DFT results

At the r2SCAN level, PdMgY (P-62m) shows a ħω_p (r²SCAN) of 3.33 eV, an electrical resistivity of a square nanowire 8 nm wide at 300 K (r2SCAN) of 42.9 μΩ-cm, a r2SCAN electron-phonon resistivity at 77 K in the Ziman approximation of 11.25 μΩ-cm, a phonon-limited TCR at 300 K of 0.35 % per K, a r2SCAN Drude scattering time τ at 300 K of 7.6 fs and a r2SCAN electrical resistivity anisotropy ratio (max/min) of 2.28.
According to r2SCAN, RuLaSi (P4/nmm) has a ħω_p (r²SCAN) of 3.53 eV, an electrical resistivity of a square nanowire 8 nm wide at 300 K (r2SCAN) of 55.3 μΩ-cm, a r2SCAN electron-phonon resistivity at 77 K in the Ziman approximation of 9.90 μΩ-cm, a r2SCAN relative temperature coefficient of the electron-phonon resistivity, d(ln ρ)/dT, at 300 K of 0.36 % per K, a r2SCAN Drude scattering time τ at 300 K of 7.3 fs and a resistivity anisotropy ρ_max/ρ_min of 1.34.
At the r2SCAN level, InZr2N (P63/mmc) shows a ħω_p (r²SCAN) of 3.74 eV, an electrical resistivity of a square nanowire 8 nm wide at 300 K (r2SCAN) of 48.5 μΩ-cm, a r2SCAN electron-phonon resistivity at 77 K in the Ziman approximation of 4.01 μΩ-cm, a r2SCAN relative temperature coefficient of the electron-phonon resistivity, d(ln ρ)/dT, at 300 K of 0.39 % per K, a τ_Drude(300 K) of 11.1 fs and a r2SCAN electrical resistivity anisotropy ratio (max/min) of 1.1.
At the r2SCAN level, AlPd2Y (P63/mmc) shows a ħω_p (r²SCAN) of 5.17 eV, an electrical resistivity of a square nanowire 8 nm wide at 300 K (r2SCAN) of 24.8 μΩ-cm, a r2SCAN electron-phonon resistivity at 77 K in the Ziman approximation of 2.75 μΩ-cm, a phonon-limited TCR at 300 K of 0.36 % per K, a r2SCAN Drude scattering time τ at 300 K of 11.1 fs and a r2SCAN electrical resistivity anisotropy ratio (max/min) of 1.68.